First-principles data

Q: What does r2SCAN+rVV10 give for Cu2ZnNiTe4 (#121)?
A: The modulus of elasticity in shear is 10.8 GPa, the E is 30.4 GPa, the negative ratio of transverse to axial strain is 0.41, the volumetric mass density is 6.32 g/cc, the bulk modulus under hydrostatic loading is 57.9 GPa and the universal elastic anisotropy index is 2.1.

Q: What does DFT-r2SCAN give for TaFe4Cu (#216)?
A: The wavelength of the dip in R(λ) is 420 nm and the reflectivity at the dip wavelength is 49 %.

Task: estimate the DFT-r2SCAN result for HfZrTiRh (Imm2).
Answer: volume per atom 18.4 Å³ per atom

Task: estimate the DFT-r2SCAN result for LaSc7 (#225).
Answer: bulk modulus K 47 GPa